Computed values

Formula, Space group, Method, Result
GaYRb2Br6, No. 148, HSE06, "unit cell volume (hexagonal axes, Z = 3) 1145 Å³; volume per atom 38.16 Å³"
ScRbO2, No. 194, HSE06, unit cell volume 116.9 Å³; number of formula units Z 2